## Cu3N [Pm-3m], +2.4% biaxial strain in the (110) plane
PBEsol+U results
lowest optical phonon at the zone centre (negative if imaginary): 82.57 cm⁻¹

## 3R-AgRhO2, electrons in the conduction band
HSE06 with spin–orbit coupling results
Seebeck coefficient at 900 K (doping 1e+18 per cm³): -712 μV/K
Seebeck coefficient at 900 K (doping 1e+19 per cm³): -514 μV/K
Seebeck coefficient at 900 K (doping 1e+20 per cm³): -318 μV/K
Seebeck coefficient at 900 K (doping 1e+21 per cm³): -140 μV/K

## HgGa4As4Se [Imm2], temperature: 600, bands: hse06, carriers: electrons, doping: 19
phonons at Γ and the response to a field (r²SCAN+rVV10) results
static permittivity, as AMSET was given it: 15.0
polar phonon's effective energy: 22 meV

## fcc gold(100)/tetragonal titanium aluminide (110) interface, coincidence cell 2
r²SCAN+rVV10 results
work of separation: 3.77 J/m²
shortest distance across: 2.70 Å
contact potential: 0.962 eV

## (100) Ni2FeSe4 surface [C2/m], terminated by Ni over Se
r²SCAN results
outer atoms move out from slab middle (Ni): -2.58 Å

## CuAu-I ordered InGaAs2, hole carriers
r²SCAN with spin–orbit coupling results
remark: The undoped crystal's own electrons and holes change the coefficient by 10 μV/K or more up to 10¹⁸ per cm³ at 600 K and up to 10¹⁹ at 900 K, and the second set's often at heavier doping and lower temperature too. Those values, of which some even have their sign reversed, hang on the gap, and on giving electrons and holes the same relaxation time. r2SCAN usually makes a gap too narrow. HSE06 gives these bands a gap of 0.59 eV
Seebeck coefficient at 600 K (doping 1e+18 per cm³): 215 μV/K
Seebeck coefficient at 600 K (doping 1e+19 per cm³): 342 μV/K
Seebeck coefficient at 600 K (doping 1e+20 per cm³): 181 μV/K
Seebeck coefficient at 600 K (doping 1e+21 per cm³): 74 μV/K

## InGa2N2As [P3m1], +3.6% (10-10) biaxial strain
GGA-PBEsol results
volume: 17 Å³/atom

## FeCoB [Ima2]
WC results
density of states within about 0.4 eV of the Fermi level: 0.826 states/eV per atom
spin polarisation near the Fermi level: -34.11 %
largest spin moment on one atom: 2.055 μB

## Na3AgSn2O6 [C2/m]
r²SCAN results
energy above hull: 40 meV/atom
cohesive energy: 4.13 eV/atom
density: 5.68 g/cm³
formation energy with spin-orbit coupling: -1.651 eV/atom

## Y3Ag4Ge2Si2 [Immm]
r²SCAN results
mean interband ε2 from 800 to 2500 nm: 18

## Ti4AuAl3 [P4/mmm]
r²SCAN+SOC results
density of states within about 0.2 eV of the Fermi level: 0.845 states/eV per atom

## Ti2MnSi2 [P4/mbm]
r²SCAN with spin–orbit coupling results
magnetic anisotropy constant: 0.35 MJ/m³
magnetic anisotropy energy: 0.16 meV per magnetic atom
magnetic anisotropy field: 2.5 T
magnetic hardness parameter: 1.90
bound on the energy product: 24 kJ/m³
spin magnetisation: 0.35 T